Computed values

crystal & space group & case & method & remark & result \\
\hline
monoclinic Dy$_2$Te$_4$O$_{11}$ & C2/c & - & DFT-r2SCAN & - & elastic constant (C11) 167 GPa; elastic constant (C12) 36.1 GPa; elastic constant (C13) 44.2 GPa; elastic constant (C22) 128 GPa; elastic constant (C23) 44.4 GPa; elastic constant (C33) 80.5 GPa \\
rhombohedral InYTl$_2$Br$_6$ & R3 & - & r²SCAN+rVV10 & - & mean Bader charge (Tl) 0.72 e; mean Bader charge (Y) 2.08 e; mean Bader charge (In) 0.75 e; mean Bader charge (Br) -0.71 e \\
tetragonal NbNa$_2$RbO$_4$ & I-42m & - & DFT-r2SCAN & - & mean phonon frequency (Rb) 91 cm-1; mean phonon frequency (Na) 193 cm-1; mean phonon frequency (Nb) 269 cm-1; mean phonon frequency (O) 395 cm-1 \\
InTi$_2$C MAX phase(20-21) surface & - & - & DFT-r2SCAN & - & surface energy 1.97 J/m2 \\
CuSiO3 & Pmma & Sn substituting for Si, 25% Sn & r²SCAN+rVV10 & not the ground state & net spin moment of the cell 4 μB; largest spin moment on one atom 0.712 μB \\
tetragonal Zn$_6$AuPdIr$_4$ & I4/mmm & - & PET-MAD-S 1.6 (machine-learned potential) & - & volume 13.9 Å³/atom \\
trigonal Hg$_2$Mg$_2$Se$_3$Te & P3m1 & - & DFT-PBEsol & - & volume 29.1 Å³/atom \\
tetragonal Pt$_{12}$Cr$_3$Ta & P4/mmm & - & DFT-r2SCAN & - & elastic constant (C11) 346 GPa; elastic constant (C12) 194 GPa; elastic constant (C13) 197 GPa; elastic constant (C33) 342 GPa; elastic constant (C44) 113 GPa; elastic constant (C66) 118 GPa \\
orthorhombic Ga$_2$CaSe$_4$ & Fddd & - & r²SCAN with HSE06 band edges & only lower bounds & p type limit above valence band 0.04 eV; n type limit below conduction band 0.91 eV \\
orthorhombic Au$_2$BaGeS$_2$Se$_2$ & P2$_1$2$_1$2 & - & DFT-HSE06 & - & computed band gap 1.72 eV \\
Ba2DySbO6 & Fm-3m & N on O's site & r²SCAN with HSE06 band edges & - & unpaired electrons (charge +1) 2; unpaired electrons (charge 0) 1; unpaired electrons (charge -1) 0.00 \\
rhombohedral NbCaO$_3$ & R3c & - & DFT-r2SCAN & - & net moment 0.04 μB/atom \\
cubic BiRhZr$_6$ & Pm-3 & - & DFT-r2SCAN & - & mean Bader basin volume (Zr) 18.7 Å³; mean Bader basin volume (Rh) 28.7 Å³; mean Bader basin volume (Bi) 30.3 Å³ \\
triclinic SiO$_2$ & P1 & N$_{\mathrm{O}}$ defect (site 7 of 8), 1 in 16 & DFT-r2SCAN & - & net spin moment of the cell 1 μB; largest spin moment on one atom 0.582 μB \\
orthorhombic AuCu$_4$Pt & Pmmm & - & DFT-r2SCAN & - & resistivity times mean free path along worst axis 11.9 ×10⁻¹⁶ Ω m² \\
cubic SnZr$_3$O$_8$ & P-43m & - & DD-RSH-CAM with spin-orbit coupling & - & computed excess of the least direct gap over the band gap by DD-RSH-CAM 0.04 eV \\
monoclinic NbHfMgC & P2/m & - & DFT-HSE06 & - & computed band gap 0.00 eV \\
hexagonal Hg$_2$Ca & P6/mmm & - & DFT-r2SCAN & - & phonon-limited resistivity at 300 K 24.0 μΩ cm \\
orthorhombic Ga$_2$MnZr$_8$ & Immm & - & DFT-r2SCAN & - & field gradient Vzz (Mn) 5.34 ×10²¹ V/m²; field gradient's asymmetry (Mn) 0.02; quadrupole coupling size (Mn) 42.6 MHz; highest NQR line (Mn) 12.8 MHz; field gradient Vzz (Ga) 2.39 ×10²¹ V/m²; field gradient's asymmetry (Ga) 0.72 \\
cubic YMg(110)/rhombohedral Bi$_2$Te$_3$(0001) interface & - & - & r²SCAN+rVV10 & this method failed a lab check: work of separation & work of separation 1.68 J/m² \\
Sn5Ge2C3 & R3m & - & MACE-MPA-0 (machine-learned potential) & - & lowest optical phonon at the zone centre (negative if imaginary) 16.78 cm⁻¹ \\
trigonal Zn$_3$Mg$_3$S$_2$Se$_4$ & P3m1 & - & WC & - & mean electron mass 0.16 m_e \\
orthorhombic NbAg$_3$Se$_2$S$_2$ & Cmm2 & Ti$_{\mathrm{Nb}}$ defect, in the growth that favours it most & r²SCAN+rVV10 with HSE06 band edges & - & formation energy with Fermi level at valence band top (charge 0) 1.02 eV; formation energy with Fermi level at valence band top (charge -1) 1.32 eV \\
tetragonal SnAl$_3$Au$_4$Sr$_2$ & P-4m2 & - & DFT-r2SCAN & - & permittivity at 633 nm (ε1) -17; permittivity at 633 nm (ε2) 19 \\